Computed values

PBEsol gives Cr3Sn in Pm-3n a cell volume V of 106.0 Å³ and a number of atoms in the cell of 8. PET-OMat-S (machine-learned potential) predicts that HfZr2Ti5N4 in Amm2 has a unit-cell volume of 330.7 Å³ and a number of formula units Z of 2. PBE gives K4Fe3F12 in R-3m a unit cell volume (hexagonal axes) of 846.4 Å³ and a number of atoms in the cell of 57. r²SCAN predicts that Mg2HgZn2Se5 in I-4m2 has a cell volume V of 507.8 Å³, a number of formula units Z of 2 and a volume per atom of 25.39 Å³.